DFT results

NaPbBrF$_{2}$ (space group P4mm) by DFT-r2SCAN → electric field gradient V$_{zz}$ at Br -0.74 ×10²¹ V/m², Br quadrupolar asymmetry parameter η$_{Q}$ 0.00, size of the Br NMR quadrupolar coupling C$_{Q}$ 5.52 MHz, highest zero-field quadrupole resonance frequency of the Br nuclei 2.76 MHz, electric field gradient V$_{zz}$ at F 3.77 ×10²¹ V/m², F quadrupolar asymmetry parameter η$_{Q}$ 0.90
AgCuO$_{2}$ (space group Pmmm) by DFT-r2SCAN → shortest Cu–O distance 1.87 angstrom, shortest Ag–O distance 2.24 angstrom
BaSb$_{2}$F$_{12}$ (space group P$\bar{1}$), conduction-band electrons by HSE06 + SOC → highest power factor normalised by the relaxation time at 300 K 3.5 ×10¹⁰ W/(m K² s), highest power factor normalised by the relaxation time at 600 K 9.5 ×10¹⁰ W/(m K² s), highest power factor normalised by the relaxation time at 900 K 16 ×10¹⁰ W/(m K² s)
HfMoS$_{4}$ (space group Pm) by HSE06+D3(BJ) → average volume per atom 18.4 A^3/atom
Cs$_{4}$Mn$_{3}$SnBr$_{12}$ (space group Im$\bar{3}$m) by r2SCAN+U+rVV10 → cesium 5p occupation number per atom 6.0, occupied Cs 5p band center relative to the valence band maximum -7.58 eV, manganese 3d occupation number per atom 5.2, occupied Mn 3d band center relative to the valence band maximum -3.88 eV, tin 5s occupation number per atom 1.9, occupied Sn 5s band center relative to the valence band maximum -5.08 eV
KTaSi3O9 (space group P-6c2) by DFT-r2SCAN → average volume of potassium atoms by Bader partitioning 21.3 Å³, average volume of tantalum atoms by Bader partitioning 8.8 Å³, average volume of silicon atoms by Bader partitioning 2.8 Å³, average volume of oxygen atoms by Bader partitioning 16.9 Å³
KCl by r2SCAN+rVV10 shifted to the HSE06 gap → photon energy at which the direct absorption coefficient reaches 10 μm⁻¹ 7.32 eV, α at 589 nm (direct transitions only) 0.00 per μm, limiting efficiency of a 0.5-micrometre-thick solar cell based on the direct absorption spectrum 0.0 %
La$_{2}$AgSi (space group Pmmm) by DFT-HSE06 → frequency of the lowest Γ-point optical mode (negative values denote imaginary frequencies) 51.46 cm⁻¹